Computed values

- Ag1 Cu1 Pd6 (P4/mmm): r²SCAN permittivity at 633 nm (ε1) -12, permittivity at 633 nm (ε2) 17
- Au4 Ga2 Sc3 Zn2 (P-3m1): r²SCAN permittivity at 633 nm (ε1) -3.1, permittivity at 633 nm (ε2) 17
- MgRu4Sn6 (I-42m): r²SCAN permittivity at 633 nm (ε1) 11, permittivity at 633 nm (ε2) 12
- C4 Ni13 Tb4 (Cmmm): r²SCAN permittivity at 633 nm (ε1) -1.4, permittivity at 633 nm (ε2) 20
- Pt3 Y3 Zn1 (Cmcm): r²SCAN permittivity at 633 nm (ε1) -7.5, permittivity at 633 nm (ε2) 15
- Hf1 In1 Rh2 (P4/mmm): r²SCAN permittivity at 633 nm (ε1) 5.5, permittivity at 633 nm (ε2) 19
- Ta5W4 (I4/mmm): r²SCAN permittivity at 633 nm (ε2) 21
- Ga1 Mo1 Zr1 (Imma): r²SCAN permittivity at 633 nm (ε1) -2.6, permittivity at 633 nm (ε2) 27
- SrMnSbO6 (P312): r2SCAN+U permittivity at 633 nm (ε1) 3.7, permittivity at 633 nm (ε2) 0.87
- Ba1 In2 Mg9 (I4$_{1}$/amd): r²SCAN permittivity at 633 nm (ε1) -20, permittivity at 633 nm (ε2) 25
- As1 La1 Sc1 (P4/nmm): r2SCAN+rVV10 permittivity at 633 nm (ε1) 4.9, permittivity at 633 nm (ε2) 11
- As2 Ge1 Te6 Tl2 (P-3): r2SCAN+rVV10 permittivity at 633 nm (ε1) 16, permittivity at 633 nm (ε2) 11
- Cu3 Pt1 (I4/mmm): r²SCAN permittivity at 633 nm (ε1) -12, permittivity at 633 nm (ε2) 19
- Co1 Cu1 Nb1 Rh1 (F-43m): r²SCAN permittivity at 633 nm (ε1) 7.2, permittivity at 633 nm (ε2) 30
- NiPdP (P-62m): r²SCAN permittivity at 633 nm (ε2) 18
- Ga2 Mg3 Ni6 (Im-3m): r²SCAN permittivity at 633 nm (ε1) -7.4, permittivity at 633 nm (ε2) 18
- Fe2 Gd2 I1 (P6$_{3}$/mmc): r²SCAN permittivity at 633 nm (ε1) 8.1, permittivity at 633 nm (ε2) 11
- Ga4 Ir1 Ni3 (I4/mmm): r²SCAN permittivity at 633 nm (ε1) -0.61, permittivity at 633 nm (ε2) 12
- C15 HfCr$_{2}$: r²SCAN permittivity at 633 nm (ε1) 2.9, permittivity at 633 nm (ε2) 30
- Ca1 Ge1 Nb1 (P4/nmm): r²SCAN permittivity at 633 nm (ε1) 12, permittivity at 633 nm (ε2) 18
- V2GaN (R3m): r²SCAN permittivity at 633 nm (ε1) 3.3, permittivity at 633 nm (ε2) 17
- P2 Pt5 Sr1 (Immm): r²SCAN permittivity at 633 nm (ε1) 0.99, permittivity at 633 nm (ε2) 15
- Ga9 Lu3 Pd2 (Immm): r²SCAN permittivity at 633 nm (ε1) 0.05, permittivity at 633 nm (ε2) 37
- Ir4 Sc3 Y1 (P4/mmm): r²SCAN permittivity at 633 nm (ε1) -9.3, permittivity at 633 nm (ε2) 11